Computed values

Crystal; Symmetry; Theory; Result
TiWB2; Pmc21, no. 26; r²SCAN; conventional cell volume (Z = 2) 82.08 Å³
AuZnGe; F-43m, no. 216; r²SCAN; "conventional cell volume 224.3 Å³; number of atoms in the cell 12"
Ni2PBr; R3m, no. 160; PBE; conventional cell volume (hexagonal axes, Z = 3) 221.2 Å³
Pt2B; P63/mmc; MACE-MPA-0 (machine-learned potential); "conventional cell volume 79.05 Å³; number of formula units Z 2"
Cd2GeSiN4; I-4; PBEsol; "conventional cell volume 198.0 Å³; number of atoms in the cell 16"
K4MgAu7; P-3m1, no. 164; r²SCAN; conventional cell volume (Z = 1) 277.8 Å³
Ca2ScPt7P3; I-4m2; SG4; "conventional cell volume 433.7 Å³; number of atoms in the cell 26; volume per atom 16.68 Å³"
NbCoRuSi2; I-4m2; PET-OMat-S (machine-learned potential); "conventional cell volume (10 atoms) 140.4 Å³; volume per atom 14.04 Å³"
K2SnAsO; P21/m, no. 11; r²SCAN+rVV10; conventional cell volume (Z = 2) 253.5 Å³
AgCd3; P-6m2; r²SCAN; "conventional cell volume (Z = 1) 80.28 Å³; volume per atom 20.07 Å³"
RbTl2CrO3; Pnma, no. 62; PBE+U; "conventional cell volume 593.6 Å³; number of formula units Z 4"
TiNiSi3; Cmmm; PBEsol; conventional cell volume (20 atoms) 280.0 Å³
La3AlGa4SnO14; P3, no. 143; PBEsol; conventional cell volume (Z = 1) 301.4 Å³
BaAl2HfO6; R32, no. 155; MACE-MPA-0 (machine-learned potential); "conventional cell volume (hexagonal axes) 337.5 Å³; number of atoms in the cell 30; volume per atom 11.25 Å³"
Mg2V3Mo6N12; P-31m, no. 162; PBEsol; "conventional cell volume 223.8 Å³; number of atoms in the cell 23"
Cs2AgScCl6; Fm-3m; r²SCAN+rVV10; "conventional cell volume 1117 Å³; number of atoms in the cell 40"